DFT results

| formula | symmetry | theory | remark | result | measured |
|---|---|---|---|---|---|
| monoclinic In2Sn2S5 | C2/m, #12 | r²SCAN+rVV10 | - | E_above_hull 149 meV per atom; cohesion energy 3.58 eV atom⁻¹; density 4.18 g/cm3; energy of formation including the spin-orbit interaction -0.507 eV atom⁻¹ | - |
| orthorhombic Fr2LiAlAs2 | Ibam, #72 | r²SCAN+rVV10 | - | E_above_hull 0.0 meV per atom; density 5.83 g/cm3; energy of formation including the spin-orbit interaction -0.761 eV atom⁻¹ | - |
| monoclinic Ba2CoN2 | C2/m, #12 | r2SCAN | - | E_above_hull 45 meV per atom; cohesion energy 4.23 eV atom⁻¹; density 5.88 g/cm3 | - |
| monoclinic ScVTe2O8 | P21/c, #14 | r²SCAN+rVV10 | - | E_above_hull 0.0 meV per atom; cohesion energy 5.24 eV atom⁻¹; density 4.87 g/cm3; energy of formation including the spin-orbit interaction -2.149 eV atom⁻¹ | density 4.742 g/cm³ (calculated from unit cell) |
| orthorhombic CuMg14NiO16 | Pmmm, #47 | r²SCAN+U | - | E_above_hull 16 meV per atom; density 4.01 g/cm3 | - |
| Li2PbBeO4 | I-4 | r2SCAN | - | E_above_hull 58 meV per atom; cohesion energy 4.52 eV atom⁻¹; density 5.71 g/cm3; energy of formation including the spin-orbit interaction -1.851 eV atom⁻¹ | - |
| FrPd2F5 | Imma | r2SCAN | - | E_above_hull 0.0 meV per atom; density 6.23 g/cm3; energy of formation including the spin-orbit interaction -1.858 eV atom⁻¹ | - |
| monoclinic CsAgPmCl5 | C2/c, #15 | r²SCAN+rVV10 | 4f levels left out | E_above_hull 71 meV per atom; density 3.60 g/cm3 | - |